At the r²SCAN level, CrRh₆V (P4/mmm, #123) shows a total spin moment per formula unit of 0.00 μB.

At the r2SCAN+rVV10 level, Tl3U2PuSe6 (C2/m) shows a total spin moment per formula unit of 11.00 μB.

At the r²SCAN level, Cu6Fe2SnS8 (P-4m2) shows a total spin moment per formula unit of 0.00 μB.

According to r²SCAN, CaSnO3 (Pnma) has a total spin moment per formula unit of 0.00 μB.